First-principles data

| formula | space group | case | method | work function [eV] |
|---|---|---|---|---|
| tantalum chromium carbide Ta<sub>3</sub>Cr<sub>3</sub>C | Fd-3m, #227 | (100)-oriented surface, top layer half a layer of Cr<sub>2</sub>C<sub>2</sub>, then 2 Cr | r2SCAN | 4.49 |